First-principles data

r2SCAN+rVV10 gives CuNiPtTe3 [C2/m] a unit cell volume of 541.4 Å³ and a number of atoms in the cell of 24.
r2SCAN+SOC gives Ag3VTe4 [P-43m] a cell volume V of 262.8 Å³ and a number of atoms in the cell of 8.
PET-MAD-S 1.6 (machine-learned potential) gives orthorhombic ordered Ba₀.₅Sr₀.₅LaPt₄ [Immm, no. 71] a unit-cell volume of 578.7 Å³ and a number of atoms in the cell of 24.
r2SCAN+U+rVV10 predicts that monoclinic TiSnO₂ [P2/m, no. 10] has a cell volume V of 716.2 Å³, a number of formula units Z of 12 and a volume per atom of 14.92 Å³.
PBEsol+U gives tetragonal ScPb₂VO₆ [P4/mmm, no. 123] a unit cell volume of 124.3 Å³ and a number of formula units Z of 1.
PBEsol predicts that tetragonal NbInAl₂ [I4/mmm, no. 139] has a conventional cell volume (Z = 2) of 138.7 Å³ and a volume per atom of 17.34 Å³.
HISS gives tetragonal PbHg₄Se₂Te₃ [I-4m2, no. 119] a unit cell volume of 687.6 Å³ and a number of formula units Z of 2.
r2SCAN predicts that CuIn3P2S2 [P-4m2] has a conventional cell volume (Z = 1) of 187.4 Å³ and a volume per atom of 23.43 Å³.
PBEsol predicts that orthorhombic BaPtSn₃ [Fmm2, no. 42] has a conventional cell volume of 528.8 Å³ and a number of atoms in the cell of 20.
AM05 predicts that cubic Ag₂CoSn [Fm-3m, no. 225] has a conventional cell volume (16 atoms) of 261.1 Å³.
r2SCAN+rVV10 gives monoclinic Tl₂Cd₃PoTe₃ [P2₁/m, no. 11] a unit cell volume of 623.5 Å³ and a number of atoms in the cell of 18.
r2SCAN predicts that cubic Zn₃CdS₄ [P-43m, no. 215] has a unit-cell volume of 167.4 Å³ and a number of formula units Z of 1.
r2SCAN gives DyCoC [P42/mmc] a volume of the conventional unit cell of 90.84 Å³, a number of atoms in the cell of 6 and a volume per atom of 15.14 Å³.
r2SCAN gives monoclinic K₂NaVO₄ [P2₁/m, no. 11] a unit cell volume of 258.1 Å³, a number of formula units Z of 2 and a volume per atom of 16.13 Å³.
HSE06 predicts that cubic Sr₄Pb₄FeGa₃V₄O₂₄ [P-43m, no. 215] has a unit-cell volume of 459.2 Å³ and a number of atoms in the cell of 40.
OFR2 gives BaMg6Al2 [P4/mmm] a volume of the conventional unit cell (9 atoms) of 220.7 Å³.